LiNaCl₂ (#122) by PBEsol → ε_s 4
HoPdTl (P-62m) by r2SCAN → shear modulus 29.1 GPa, modulus of elasticity in tension 79.2 GPa, Poisson's ratio ν 0.36, volumetric mass density 12.1 g cm⁻³, hydrostatic bulk modulus 93.7 GPa, elastic anisotropy index Aᵁ 0.27
K2Pd(CN)4 (P21/c) by r2SCAN → NN C–N separation 1.16 Å, NN Pd–C separation 1.98 Å, NN K–N separation 2.80 Å
Cu₂ScGaO₄ (#164), F at the O position (F_O), defect at 2d (1/3, 2/3, 0.09), optimal synthesis conditions for its formation by r²SCAN with HSE06 band edges → formation energy E_f of the defect with charge +1 for a Fermi level at the top of the valence band 0.48 eV, formation energy E_f of the defect with charge 0 for a Fermi level at the top of the valence band 2.94 eV